| Compound | Space group | Method | Result |
|---|---|---|---|
| CsCl-type CsAu | Pm-3m | PBE | cell volume V 83.55 Å³; number of formula units Z 1; volume per atom 41.77 Å³ |
| Ag₂Cu₇ | No. 139 | PBEsol | cell volume V 225.9 Å³; number of formula units Z 2 |
| Ni2GeSb | P-6m2 | r2SCAN | cell volume V (Z = 1) 61.76 Å³; volume per atom 15.44 Å³ |
| CoHfS3 | R-3 | r2SCAN+rVV10 | cell volume V (hexagonal axes, Z = 6) 565.2 Å³ |
| Ba2PN3 | P-1 | PBEsol | cell volume V (Z = 2) 201.0 Å³ |
| AsCdSbSn | No. 9 | SG4 | cell volume V 493.8 Å³; number of atoms in the cell 16 |
| Au₅W | No. 189 | vdW-DF | cell volume V (6 atoms) 111.6 Å³; volume per atom 18.59 Å³ |
| Hf₂SSe₃ | No. 156 | LDA | cell volume V 135.8 Å³; number of formula units Z 1 |